Formula; Symmetry; Functional; Remark; Result
Y10RuZn3; P6_3/mmc; r2SCAN; -; magnetic moment 1.14 μB/formula unit
Zn3WN4; Pmn2_1; r²SCAN+rVV10; -; total magnetic moment 0.00 μB per formula unit
HgGaBS4; I-4; HSE06+D3; -; total spin moment 0.00 μB per formula unit
SrBe(CO3)2; C2; r²SCAN+rVV10; -; net moment m per formula unit 0.00 μB
Ba2DyBiO6; Fm-3m; PBE; 4f moments left out; magnetic moment per formula unit 0.00 μB
BaZrSiO5; C2/c; r2SCAN; -; magnetic moment 0.00 μB per formula unit
CsBi3Se5; Pnma; r²SCAN+rVV10; -; magnetic moment 0.00 μB per formula unit
Cu16InGa15Te16S16; P1; HSEsol; -; total spin moment per formula unit 0.00 μB